First-principles data

r²SCAN+rVV10 gives BaBeCl4 [Pnna] a conduction-band effective mass along b of 1.0 m_e, a m_e* along c of 1.4 m_e and an electron effective mass along [100] of 2.9 m_e. r²SCAN+rVV10 predicts that Rb₂NaBP₂ [C2/m, no. 12] has an electron effective mass along a direction 5° from [100] of 0.55 m_e, a conduction-band effective mass along b of 1.1 m_e and a m_e* (5° from c*) of 2.5 m_e. r2SCAN gives TlH2F3 [C2/c] a conduction-band effective mass along b of 0.68 m_e, an electron effective mass along a direction 13° from [100] of 0.72 m_e and a m_e* (13° from c*) of 1.0 m_e. r²SCAN+rVV10 predicts that IBrCl [P1, no. 1] has an electron effective mass at 6° from [011̄] of 4.2 m_e, an electron effective mass at 19° from [111] of 9.7 m_e and an electron effective mass at 32° from [11̄0] of 19 m_e. r²SCAN+rVV10 gives ZnAt2 [P42/nmc] an in-plane electron effective mass m*_ab of 0.15 m_e and a m_e* along c of 0.18 m_e. r²SCAN+U predicts that KLi₃Fe(C₂O₄)₃ [C2/c, no. 15] has an electron effective mass m_e* at 4° from c of 5.2 m_e, an electron effective mass m* along a direction tilted 4° from the reciprocal axis a* of 13 m_e and a conduction-band effective mass along b of 15 m_e. r2SCAN gives Bi₃In₅S₁₂ [C2/m, no. 12] a conduction-band effective mass along b of 0.42 m_e, an electron effective mass m_e* at 8° from c of 1.6 m_e and an electron effective mass m* along a direction tilted 8° from the reciprocal axis a* of 5.2 m_e. r²SCAN+rVV10 predicts that Sr₂YUS₆ [P2₁/c, no. 14] has a m_e* along c of 2.9 m_e and a conduction-band effective mass along b of 3.0 m_e. r2SCAN predicts that CaSc2SiN4 [Cmcm] has an electron effective mass along [100] of 0.30 m_e, a conduction-band effective mass along b of 0.57 m_e and a m_e* along c of 0.93 m_e. r²SCAN+rVV10 gives Na₂LiBr₃ [Immm, no. 71] a conduction-band effective mass along b of 0.34 m_e, a m_e* along c of 0.34 m_e and an electron effective mass along [100] of 0.35 m_e. r²SCAN+rVV10 predicts that K₄Dy₃PuS₈ [R3̄m, no. 166] has an in-plane electron effective mass m*_ab of 6.0 m_e. r²SCAN+rVV10 gives BaCd₃Br₈ [R3̄m, no. 166] an in-plane electron effective mass m*_ab of 0.33 m_e and a m_e* along c of 0.36 m_e. r²SCAN+rVV10 predicts that CdCl₆ [P1̄, no. 2] has a [110]-direction electron mass of 0.26 m_e and an electron effective mass along a direction 23° from [100] of 16 m_e. r²SCAN+rVV10 predicts that C₅H₃NI₂ [Fmm2, no. 42] has a conduction-band effective mass along b of 0.59 m_e, a m_e* along c of 0.80 m_e and an electron effective mass along [100] of 3.0 m_e. r2SCAN predicts that Rb4TlLa3O8 [R-3m] has an in-plane electron effective mass m*_ab of 0.36 m_e and a m_e* along c of 0.59 m_e. r2SCAN predicts that Cu₄(NH₃)(CN₂)₂ [P6₃mc, no. 186] has an in-plane electron effective mass m*_ab of 1.7 m_e and a m_e* along c of 0.88 m_e. r²SCAN+U gives Mn₄Ta₂O₉ [P3̄c1, no. 165] an in-plane electron effective mass m*_ab of 1.3 m_e and a m_e* along c of 1.1 m_e. r²SCAN+U predicts that Sr₄MnTiO₈ [Cmmm, no. 65] has an electron effective mass along [100] of 0.41 m_e and a m_e* along c of 0.41 m_e. r²SCAN+rVV10 predicts that C₁₀H₁₀Cl₂Cr₂N₂O₆ [P2₁/c, no. 14] has an electron effective mass along a direction 3° from [100] of 2.3 m_e, a conduction-band effective mass along b of 13 m_e and a m_e* (3° from c*) of 17 m_e. r2SCAN predicts that SrYSi₄N₇ [P6₃mc, no. 186] has an in-plane electron effective mass m*_ab of 0.44 m_e and a m_e* along c of 0.61 m_e. r2SCAN predicts that TiSn(BO₃)₂ [R3̄, no. 148] has an in-plane electron effective mass m*_ab of 4.3 m_e and a m_e* along c of 5.7 m_e. r2SCAN gives Ba₂Cu₂PuS₅ [C2/m, no. 12] a conduction-band effective mass along b of 7.0 m_e. r²SCAN+rVV10 predicts that TlCeAgS₃ [Cmcm, no. 63] has an electron effective mass along [100] of 34 m_e. r²SCAN+rVV10 predicts that CaMn₂Sb₂ [P3̄m1, no. 164] has an in-plane electron effective mass m*_ab of 0.77 m_e and a m_e* along c of 1.3 m_e.